DFT results

LiMg2AlS4 [I-4], temperature: 300 by Boltzmann equation in PET-MAD, on a structure that the potential relaxed and DFT didn't → average lattice thermal conductivity at 300 K from the Boltzmann transport equation with a machine-learned potential 19.55 W/m-K, κph at 300 K along the most thermally conductive direction, from the BTE using a machine learning potential (MLP) 20.40 W/m-K, smallest principal value of the MLIP-based BTE lattice thermal conductivity tensor at 300 K 17.84 W/m-K, lattice thermal conductivity anisotropy ratio κ_max/κ_min at 300 K (BTE, machine-learned potential) 1.14, mean lattice contribution to the thermal conductivity at 300 K with all elements monoisotopic (Boltzmann equation, machine-learnt potential) 20.09 W/m-K, mean relative phonon linewidth at 300 K (BTE, machine-learning potential) 0.66 %